| Compound | Symmetry | System | Method | Adsorption energy of whole H2S in r2SCAN [eV] |
|---|---|---|---|---|
| Pd3Ag | I4/mmm | (114) surface | r2SCAN | -0.85 |